Calculated properties

We ran r²SCAN on HfGe2 on AlN (000-1) and found that its interface energy per unit area is 1.58 J/m^2.
When V5Si3 on Si (110), with interfacial Hf is calculated with r²SCAN, the interface energy per unit area is 0.88 J/m^2.
We ran r²SCAN on PtSi on Si (111), with interfacial Ga and found that its interface energy per unit area is 0.71 J/m^2.